First-principles data

1. ZnCd3Na4F12 (R3, No. 146): r2SCAN, an upper bound polar well depth 11.0 meV per atom
2. ScO2H (R3m, No. 160): r2SCAN+rVV10 polar well depth 26.1 meV per atom, polarisation reversal barrier 26.1 meV per atom
3. K2SnO6H6 (R-3, No. 148): r2SCAN+rVV10 polar well depth 0.0 meV per atom, polarisation reversal barrier 0.0 meV per atom
4. PbHg2I6 (P1): r2SCAN+rVV10 polar well depth -4.3 meV per atom, polarisation reversal barrier 3.9 meV per atom
5. MoO3·H2O (P21, No. 4): r2SCAN+rVV10 polar well depth 108.4 meV per atom
6. K5Ti3O6F5 (P21/m): r2SCAN+rVV10, an upper bound polar well depth 0.0 meV per atom, polarisation reversal barrier 0.0 meV per atom
7. ScZn2CuS4 (R3m, No. 160): r2SCAN meta-GGA polar well depth -37.7 meV per atom, polarisation reversal barrier 52.1 meV per atom